First-principles data

Calculations on Li3NiScVMo2O8 (C222) with r2SCAN+U yield a cell volume of 313.9 Å³ and a number of formula units Z of 2. With AM05, we obtain for zinc-blende mercury(II) selenide (F-43m) a cell volume of 234.7 Å³ and a number of atoms in the cell of 8. Calculations on Y2LuSc3Pd6 (Immm) with HSE12s yield a cell volume (24 atoms) of 472.0 Å³. Calculations on P-aurous bromide with rev-vdW-DF2 yield a cell volume of 222.2 Å³, a number of formula units Z of 4 and a volume per atom of 27.77 Å³.